r²SCAN+rVV10 with HSE06 band edges run on cubic La2O3 (110) grown on ZnGa2O4 (110) finished: valence band offset E_v(La2O3) − E_v(ZnGa2O4) = 1.14 eV, conduction band offset E_c(La2O3) − E_c(ZnGa2O4) = 1.63 eV
DD-RSH-CAM run on YAgSe2 (space group P212121), Se vacancy, site 4a at 0.23 0.59 0.73 (remark: further charges may be stable) finished: E(+2/0) - E_VBM = 1.12 eV, E_CBM - E(+2/0) = 1.21 eV
r2SCAN run on Al9Sr2Ba (space group R-3m) finished: PDOS(E_F) of barium 5d orbitals per eV per atom of Ba = 0.50, PDOS(E_F) of strontium 4d orbitals per eV per atom of Sr = 0.41, PDOS(E_F) of aluminum 3p orbitals per eV per atom of Al = 0.34
PBEsol run on KVCl6 (space group F-43m) finished: polycrystalline shear modulus in the Voigt-Reuss-Hill approximation = 3.05 GPa, VRH-averaged elastic modulus E = 8.27 GPa, elastic constant C11 = 11.70 GPa, elastic constant C12 = 8.41 GPa, elastic constant C44 = 4.61 GPa
r2SCAN run on Ta3Ru4O14 (space group P4_2/mnm) finished: ΔE vs. competing phases = 35 meV per atom, density of states at the Fermi energy = 0.43 per eV per atom
r2SCAN run on Ga3AlCo4Y2 (space group Amm2), cell parameters taken from Y2Rh4AlGa3 finished: lowest q = 0 optical phonon frequency ν_opt (minus sign if imaginary) = 71.76 1/cm
r2SCAN run on Bi2ZnPt7P2 (space group I4/mmm) finished: colour parameter L* = 84, CIELAB a* (+ red, − green) = -1, b* = 1, C* value in CIELAB color space = 2
HSE06 with spin–orbit coupling run on GaAs–GeSn (6.25% Sn) heterointerface, coherently strained to (110)-oriented Ge (remark: this method failed a lab check: barrier for electrons) finished: conduction band offset E_c(Ge0.9375Sn0.0625) − E_c(GaAs) = -0.097 eV
HSE06 with spin–orbit coupling run on cubic Ag2O (space group Pn-3m), electrons finished: absolute Seebeck coefficient S(T = 900 K) at doping level N = 1e+18 cm⁻³ = -538 uV/K, absolute Seebeck coefficient S(T = 900 K) at doping level N = 1e+19 cm⁻³ = -356 uV/K, absolute Seebeck coefficient S(T = 900 K) at doping level N = 1e+20 cm⁻³ = -171 uV/K
r2SCAN run on RuYF6 (space group C2/m) finished: conduction-band effective mass along b = 3.3 m0
SG4 run on CdBeSeTe (space group Pmm2) finished: V/N = 25 Å³/atom
r²SCAN0 run on rock-salt MgO finished: total magnetic moment per atom = 0.0 Bohr magnetons per atom
r²SCAN+rVV10 run on C18H18N4O8S2Zn (space group P-1) finished: distance to the convex hull = 196 meV per atom, cohesion energy = 4.92 eV per atom, crystal density = 1.89 g cm⁻³
LAK run on tetragonal WO3 (space group P4/nmm), gallium incorporated on the tungsten sublattice, 1 of 8 replaced finished: theoretical widest gap in the density of states around E_F = 1.664 eV, theoretical HOMO-LUMO energy gap ΔE_HL = 0.000 eV; vs experimental value: undoped WO3 (P21/c): band gap = 2.7 eV (indirect)
r²SCAN+rVV10 run on C9H10N4O2 (space group P-1) finished: distance to the convex hull = 335 meV per atom, cohesion energy = 4.77 eV per atom, crystal density = 1.49 g cm⁻³
r²SCAN with HSE06 band edges run on 4H-SiC (0001)–RhGe interface (remark: this method failed its lab check) finished: n-type Schottky barrier = 1.65 eV, p-type Schottky barrier = 1.49 eV